First-principles data

With r2SCAN, we obtain for LaCo5P3 (#63) a compression modulus of 176 GPa.
With PBEsol, we obtain for the (11-20) surface of BaTaRhO6 (P312) (7.9 Å film) a surface electron affinity χ of 5.71 eV.
With BLYP, we obtain for ceria (CeO2) (#225) a transverse optical phonon frequency at the Γ point of 241 1/cm. As measured, CeO2 (Fm-3m) has a zone-centre TO phonon of 275 cm⁻¹ (fluorite).
With r2SCAN+U, we obtain for FeOF (#31) a compression modulus of 153 GPa.
Calculations on holes in SbSe2 (C2/m) with r2SCAN+SOC (remark: The undoped crystal's own electrons and holes change the coefficient by 10 μV/K or more up to 10¹⁹ per cm³ at 900 K, and the second set's often at heavier doping and lower temperature too. Those values hang on the gap, and on giving electrons and holes the same relaxation time. r2SCAN usually makes a gap too narrow. HSE06 gives these bands a gap of 1.14 eV) yield a thermopower at 600 K for a doping level of 1e+18 cm⁻³ of 702 μV/K, a thermopower at 600 K for a doping level of 1e+19 cm⁻³ of 506 μV/K, a thermopower at 600 K for a doping level of 1e+20 cm⁻³ of 309 μV/K and a thermopower at 600 K for a doping level of 1e+21 cm⁻³ of 120 μV/K.
Calculations on the (111) surface of V2O3 (Iba2) (ending in 3 O over 2 O, from the bulk band edges) with r2SCAN+U yield a surface electron affinity χ of 3.87 eV.
Calculations on 1L GeS/Rh(100) with r2SCAN+rVV10 (remark: the sheet didn't stay whole) yield an unrelaxed work of separation W_sep of 4.262 J m⁻², an equilibrium interlayer distance deq of 1.623 Å, a work function Φ of the contact of 5.209 eV and a vacuum level shift on adding the 2D layer of -1.150 eV.
With HSE06, we obtain for α-Zn3(PO4)2 a calculated Eg of 5.58 eV.
Calculations on Co4CuSe8 (#216) (+2.4% uniaxial strain along [001], other dimensions held) with PET-OMat-S (machine-learned potential) yield a strain-induced change in total energy of 2.748 meV atom⁻¹ and an applied uniaxial stress (σ > 0 for tension) of 1.964 GPa.
Calculations on CoTe5 (#10) (at 1 GPa) with r2SCAN yield a volume per atom of 28.4 Å³ per atom.
With r2SCAN+rVV10, we obtain for KMo3Te3 (#176) an occupation n_3p per K atom of 6.0, an occupied K 3p band centre relative to EF of -15.17 eV, an occupation n_4d per Mo atom of 5.2, an occupied Mo 4d band centre relative to EF of -3.17 eV, an occupation n_5s per Te atom of 1.8 and an occupied Te 5s band centre relative to EF of -12.06 eV.
With r2SCAN+rVV10, we obtain for PbVO3Cl (#62) a modulus of rigidity of 22.1 GPa, a Young's modulus (Y) of 57.7 GPa, a Poisson's ratio σ of 0.31, a calculated density of 6.08 g cm⁻³, a bulk modulus of 47.4 GPa and a universal elastic anisotropy (AU) of 5.5.